DFT results

[AMSET without the carriers' screening of phonons (r2SCAN's bands fitted to HSE06's, with spin-orbit coupling)] ZrSe2 in P-3m1, temperature: 300, bands: hse06, carriers: electrons, doping: 19: electron mobility at 300 K (AMSET) = 48 cm² V⁻¹ s⁻¹, electron mobility μe at 300 K along the second-highest-mobility axis (AMSET) = 60 cm² V⁻¹ s⁻¹, POP share of the total electron scattering rate at 300 K (pure crystal) = 97 %, 1/τ_POP (electrons, pure crystal, 300 K) = 77.1 per ps, μe (n = 10¹⁹ cm⁻³, 300 K, AMSET) = 39 cm² V⁻¹ s⁻¹, n-type electrical conductivity from AMSET at a carrier density of 10¹⁹ cm⁻³ and T = 300 K = 62 S/cm